SrFeAlO4 (I-4)
functional: r2SCAN+U
theoretical band-gap energy: 3.20 eV

LaBiOS2 (P21/m)
functional: G0W0 from HSE06 with spin-orbit coupling
E_inv (G0W0, negative for inverted bands): 0.98 eV
classification margin from one-shot GW: 0.98 eV

CoPd5Cu4 intermetallic (P4/mmm)
functional: r2SCAN meta-GGA
on-site magnetic moment m_Co: 2.29 μB

ordered GeSe0.5S0.5 (R3m)
functional: r2SCAN+SOC
remark: The undoped crystal's own electrons and holes change the coefficient by 10 μV/K or more up to 10¹⁹ per cm³ at 600 K and up to 10²⁰ at 900 K, and the second set's often at heavier doping and lower temperature too. Those values, of which some even have their sign reversed, hang on the gap, and on giving electrons and holes the same relaxation time. r2SCAN usually makes a gap too narrow. HSE06 gives these bands a gap of 0.64 eV
intrinsic electrical conductivity divided by the relaxation time at 300 K: 0.0024 ×10¹⁸ per Ω m s
intrinsic electrical conductivity divided by the relaxation time at 600 K: 0.24 ×10¹⁸ per Ω m s
intrinsic electrical conductivity divided by the relaxation time at 900 K: 1.4 ×10¹⁸ per Ω m s

AgAlTeSe (I212121), V_{Te} center
functional: HSE06 hybrid DFT
(0/2+) CTL above the VBM: 0.70 eV
(0/2+) CTL below the CBM: 1.37 eV
(−/0) CTL above the VBM: 1.45 eV
(−/0) CTL below the CBM: 0.62 eV
(2−/−) CTL above the VBM: 1.48 eV
(2−/−) CTL below the CBM: 0.58 eV

Ba3La4Te8 (barium lanthanum telluride) (C2/m)
functional: r2SCAN+rVV10
theoretical electronic band gap Eg with SOC included: 0.00 eV

Ti4Ta4TeSe3 (I4mm), on the lattice of Hf4Ta4TeSe3
functional: r2SCAN+D3(BJ)
avg. NN distance rNN: 2.703 Å
mean first-shell distance ⟨R⟩ for the Ti site: 3.034 Å

SrGeSe2 (Pmc21), at 300 K
functional: r2SCAN+rVV10
lattice contribution to the thermal conductivity parallel to a: 3.0 W m⁻¹ K⁻¹
κph ∥ b: 2.3 W m⁻¹ K⁻¹
lattice thermal conductivity along [001]: 1.6 W m⁻¹ K⁻¹

BaSm2PdO5 (barium samarium palladium oxide) (P4/mbm)
functional: r2SCAN meta-GGA
remark: 4f levels left out
E_above_hull: 0.0 meV atom⁻¹
ρ: 7.92 g cm⁻³

Pd4InSn2Sb (palladium indium tin antimonide) (Pmm2), on the lattice of Ni4InSn2Sb
functional: PET-OMat-S (machine-learned potential)
Hill shear modulus: 24.68 GPa
polycrystalline Young's modulus (Hill): 71.02 GPa
ν_VRH: 0.439
longitudinal sound velocity vl (polycrystalline): 4.488 km s⁻¹
S-wave velocity of the polycrystalline material: 1.485 km s⁻¹
Debye temperature ΘD from the average sound velocity: 196.9 K

Y6Mg23Te (yttrium magnesium telluride) (Fm-3m)
functional: r2SCAN meta-GGA
N(EF) including spin-orbit coupling: 0.60 per eV per atom

lanthanum copper oxysulfide (LaCuOS) (P4/nmm), V_{S} center
functional: HSE06 hybrid DFT
remark: further charges may be stable
(0/2+) CTL above the VBM: 0.70 eV
(0/2+) CTL below the CBM: 2.19 eV
(2−/0) CTL above the VBM: 2.60 eV
(2−/0) CTL below the CBM: 0.30 eV